First-principles data

FeAl3 (P42/mnm); r2SCAN; slope of the CB edge energy vs. temperature at T = 300 K in a fixed cell -0.15 meV/K; zero-point shift ΔE_CBM excluding lattice expansion -44 meV; conduction band edge shift at 300 K (fixed lattice) -71 meV